Simulation summary

DFT-PBEsol gives Mn3Pd in Pm-3m a net magnetization of 0.36 Bohr magnetons per atom.
DFT (r2SCAN) predicts that Li₂B₃ON₃ in Pmm2 has a net magnetization of 0.00 Bohr magnetons per atom.
r2SCAN+U gives MoTl₂Cl₂F₄ in C2/m a net magnetization of 0.00 Bohr magnetons per atom.
DFT (r2SCAN) predicts that K₂SiS₄ in C2 has a net magnetization of 0.00 Bohr magnetons per atom.
DFT (r2SCAN) predicts that AlCo₄Mn₃ in Fmmm has a net magnetization of 1.51 Bohr magnetons per atom.
r2SCAN+rVV10 gives Mo₂Nb₃ in I4/mmm a net magnetization of 0.00 Bohr magnetons per atom.
r2SCAN+rVV10 gives CdLi₂Si in P6₃/mmc a net magnetization of 0.00 Bohr magnetons per atom.
PBEsol+SOC gives AlCoIrZr in F4̄3m (+1.2% biaxial strain in the (001) plane) a net magnetization of 0.25 Bohr magnetons per atom.